Calculated properties

DFT (r2SCAN) gives Sc2MgZr3 [Cmcm, #63] (remark: metallic, and in good metals electrons carry most of the heat) a ratio of bulk to shear moduli (K/G) of 2.06, a longitudinal speed of sound of 4.95 km/s, a S-wave velocity V_S of 2.69 km/s, an average sound velocity of 3.00 km/s, a Debye temperature T_D of 312 K and a minimum phonon thermal conductivity of 0.70 W/(m·K). DFT (r2SCAN) predicts that MgWPt6 [P4/mmm] (remark: metallic, and in good metals electrons carry most of the heat) has a ratio of bulk to shear moduli (K/G) of 2.31, a longitudinal speed of sound of 4.50 km/s, a S-wave velocity V_S of 2.36 km/s, an average sound velocity of 2.64 km/s, a Debye temperature T_D of 317 K and a minimum phonon thermal conductivity of 0.83 W/(m·K). DFT (r2SCAN) predicts that YPt2ZnGa [I-4m2, #119] (remark: metallic, and in good metals electrons carry most of the heat) has a ratio of bulk to shear moduli (K/G) of 4.56, a longitudinal speed of sound of 3.90 km/s, a S-wave velocity V_S of 1.61 km/s, an average sound velocity of 1.82 km/s, a Debye temperature T_D of 206 K and a minimum phonon thermal conductivity of 0.57 W/(m·K). DFT (r2SCAN) gives Nd4Rh4Ge3 [C2/c] (remark: metallic, and in good metals electrons carry most of the heat) a ratio of bulk to shear moduli (K/G) of 2.74, a longitudinal speed of sound of 4.23 km/s, a S-wave velocity V_S of 2.10 km/s, an average sound velocity of 2.35 km/s, a Debye temperature T_D of 256 K and a minimum phonon thermal conductivity of 0.62 W/(m·K). DFT (r2SCAN) predicts that Ca2Ni4AlSi3 [P-4m2] (remark: metallic, and in good metals electrons carry most of the heat) has a ratio of bulk to shear moduli (K/G) of 2.28, a longitudinal speed of sound of 6.30 km/s, a S-wave velocity V_S of 3.32 km/s, an average sound velocity of 3.71 km/s, a Debye temperature T_D of 445 K and a minimum phonon thermal conductivity of 1.2 W/(m·K). DFT (r2SCAN) predicts that NiRhPtAl [I-4m2, #119] (remark: metallic, and in good metals electrons carry most of the heat) has a ratio of bulk to shear moduli (K/G) of 2.49, a longitudinal speed of sound of 5.27 km/s, a S-wave velocity V_S of 2.69 km/s, an average sound velocity of 3.02 km/s, a Debye temperature T_D of 379 K and a minimum phonon thermal conductivity of 1.1 W/(m·K). DFT (r2SCAN) predicts that BaSiB2Se6 [P1, #1] has a ratio of bulk to shear moduli (K/G) of 1.63, a longitudinal speed of sound of 3.95 km/s, a S-wave velocity V_S of 2.29 km/s, an average sound velocity of 2.55 km/s, a Debye temperature T_D of 267 K and a minimum phonon thermal conductivity of 0.59 W/(m·K). DFT (r2SCAN) predicts that MgFeB4 [Pbam, #55] (remark: metallic, and in good metals electrons carry most of the heat) has a ratio of bulk to shear moduli (K/G) of 1.22, a longitudinal speed of sound of 10.4 km/s, a S-wave velocity V_S of 6.49 km/s, an average sound velocity of 7.14 km/s, a Debye temperature T_D of 1043 K and a minimum phonon thermal conductivity of 3.1 W/(m·K). DFT (r2SCAN) predicts that Sr2BiO4 [Pbam, #55] (remark: metallic, and in good metals electrons carry most of the heat) has a ratio of bulk to shear moduli (K/G) of 2.07, a longitudinal speed of sound of 4.99 km/s, a S-wave velocity V_S of 2.71 km/s, an average sound velocity of 3.02 km/s, a Debye temperature T_D of 356 K and a minimum phonon thermal conductivity of 0.90 W/(m·K). r2SCAN+rVV10 predicts that SrAu2S2 [I41/amd] has a ratio of bulk to shear moduli (K/G) of 3.10, a longitudinal speed of sound of 2.95 km/s, a S-wave velocity V_S of 1.40 km/s, an average sound velocity of 1.58 km/s, a Debye temperature T_D of 163 K and a minimum phonon thermal conductivity of 0.39 W/(m·K). DFT (r2SCAN) gives HfTi2NiPd3As4 [Pm] (remark: metallic, and in good metals electrons carry most of the heat) a ratio of bulk to shear moduli (K/G) of 2.41, a longitudinal speed of sound of 5.01 km/s, a S-wave velocity V_S of 2.59 km/s, an average sound velocity of 2.90 km/s, a Debye temperature T_D of 339 K and a minimum phonon thermal conductivity of 0.87 W/(m·K). DFT (r2SCAN) gives TlIn3S5 [C2/m, #12] a ratio of bulk to shear moduli (K/G) of 2.26, a longitudinal speed of sound of 3.34 km/s, a S-wave velocity V_S of 1.77 km/s, an average sound velocity of 1.97 km/s, a Debye temperature T_D of 203 K and a minimum phonon thermal conductivity of 0.46 W/(m·K). DFT (r2SCAN) predicts that SrY2Ni4Ga2 [C2/m, #12] (remark: metallic, and in good metals electrons carry most of the heat) has a ratio of bulk to shear moduli (K/G) of 2.59, a longitudinal speed of sound of 4.60 km/s, a S-wave velocity V_S of 2.33 km/s, an average sound velocity of 2.61 km/s, a Debye temperature T_D of 293 K and a minimum phonon thermal conductivity of 0.73 W/(m·K). DFT (r2SCAN) gives HfAuZn2 [Cmcm, #63] (remark: metallic, and in good metals electrons carry most of the heat) a ratio of bulk to shear moduli (K/G) of 2.56, a longitudinal speed of sound of 4.07 km/s, a S-wave velocity V_S of 2.06 km/s, an average sound velocity of 2.31 km/s, a Debye temperature T_D of 270 K and a minimum phonon thermal conductivity of 0.70 W/(m·K). r2SCAN+U gives Sr2La2Cu3FeO10 [Pbam] (remark: metallic, and in good metals electrons carry most of the heat) a ratio of bulk to shear moduli (K/G) of 2.12, a longitudinal speed of sound of 6.12 km/s, a S-wave velocity V_S of 3.29 km/s, an average sound velocity of 3.68 km/s, a Debye temperature T_D of 472 K and a minimum phonon thermal conductivity of 1.3 W/(m·K). DFT (r2SCAN) predicts that Bi5Rh2O12 [C2/m, #12] (remark: metallic, and in good metals electrons carry most of the heat) has a ratio of bulk to shear moduli (K/G) of 2.65, a longitudinal speed of sound of 4.83 km/s, a S-wave velocity V_S of 2.42 km/s, an average sound velocity of 2.71 km/s, a Debye temperature T_D of 334 K and a minimum phonon thermal conductivity of 0.92 W/(m·K).